According to r2SCAN+U, KCeO2 in R-3m has an EFG Vzz (K) of -2.39 ×10²¹ V/m², a potassium electric field gradient (EFG) asymmetry parameter of 0.00, a K quadrupolar coupling constant CQ (absolute value) of 3.49 MHz, a highest ν_NQR(K) of 1.74 MHz, an EFG Vzz (O) of 0.95 ×10²¹ V/m² and an oxygen electric field gradient (EFG) asymmetry parameter of 0.00.
At the DFT-r2SCAN level, Y₄CoB₁₄ (yttrium cobalt boride) in P4/mnc shows a shortest B–B distance of 1.68 Å, a nearest-neighbour Co–B distance of 2.15 Å and a nearest-neighbour Y–B distance of 2.65 Å.
At the DFT-r2SCAN level, Fe₃Ni₄ intermetallic in Immm shows a width of the photon-energy range with hyperbolic dispersion of 0.00 eV and an average interband dielectric loss factor ε″ over the 800–2500 nm band of 20.
At the r2SCAN+U level, Cl4 I2 Np1 Rb2 in I4/mmm shows a total magnetic moment per atom of 0.00 μB per atom.
At the r2SCAN, at 300 K with vibrations level, ZnScGaO₄ (zinc scandium gallium oxide) in P4₁22 shows an equilibrium volume at 300 K (r2SCAN + phonons) of 11.19 Å³/atom.
At the r2SCAN+rVV10 level, Hf1 S1 Se1 in P2₁/m shows an intralayer electron effective mass of 0.53 m_0, an electron density-of-states effective mass of 1.6 m_0, an effective density of states for electrons at T = 300 K of 5e+19 cm^-3, an energy distance from the lowest conduction band to the next of 0.00 eV, a hole effective mass of 0.61 m_0 and an in-plane effective mass of holes of 0.84 m_0.
At the r2SCAN+rVV10 level, Cl1 P1 Ra2 in R3̄m shows an EFG Vzz (Ra) of 13.4 ×10²¹ V/m², a radium electric field gradient (EFG) asymmetry parameter of 0.00, an EFG Vzz (P) of 1.13 ×10²¹ V/m², a phosphorus electric field gradient (EFG) asymmetry parameter of 0.00, an EFG Vzz (Cl) of -1.13 ×10²¹ V/m² and a chlorine electric field gradient (EFG) asymmetry parameter of 0.00.
According to DFT-r2SCAN, YPdSi2 in Cmcm has a resistivity–mean free path product along the worst axis of 24.2 ×10⁻¹⁶ Ω m².
At the r2SCAN+rVV10 level, hexagonal CuAlO₂ (101̄0) with a cubic ZrRh₃ (100) overlayer shows a minimum interfacial distance of 2.11 Å and an interface dipole Δ of 0.12 eV.
At the r2SCAN+rVV10 level, hexagonal WN (101̄0) with a cubic ZrN (100) overlayer shows a W_sep of 2.71 J m-2, a minimum interfacial distance of 2.21 Å and a work function difference (ZrN minus WN) of -2.93 eV.
According to r2SCAN+rVV10, a (0001) slab of Ca₂N (calcium nitride) in R3̄m has a surface formation energy of 0.57 J m-2.
According to DFT-r2SCAN, PuCl3 in P63/m has a Pugh ratio (K/G) of 1.93, a longitudinal wave velocity of 3.41 km/s, a speed of sound (transverse waves) of 1.89 km/s, a mean sound velocity vm of 2.10 km/s, a Debye characteristic temperature of 213 K and a minimal lattice thermal conductivity (k_min) of 0.46 W/(m K).
At the PBEsol + spin-orbit coupling level, YIr₃B₂ (yttrium iridium boride) in P6/mmm shows an energy below which phonons contribute half of the electrical resistivity at 77 K of 7.0 meV.
According to r2SCAN+rVV10 shifted to the HSE06 gap, Fr₂RhO₃ (francium rhodium oxide) in Cmcm has a computed blueshift of the absorption onset from the bandgap of 0.05 eV, a direct optical absorption onset E_onset at 10 μm⁻¹ of 2.09 eV and an ideal PCE at 0.5 μm absorber thickness (direct transitions only) of 10.0 %.
According to DFT-r2SCAN, Na₂Cu₂PuS₄ (sodium copper plutonium sulfide) in C2/m has a n(Cu 3d) per atom summed over filled states of 9.7, a copper 3d band centre (filled states only, valence band top at zero) of -2.17 eV, a n(Pu 6d) per atom summed over filled states of 2.5, a n(Pu 5f) per atom summed over filled states of 5.1, a plutonium 5f band centre (filled states only, valence band top at zero) of -1.46 eV and a n(S 3p) per atom summed over filled states of 4.8.
At the DFT-r2SCAN level, Ca₂AgGa₆Sn intermetallic in P4̄m2 shows an E_form of -0.38 eV atom⁻¹.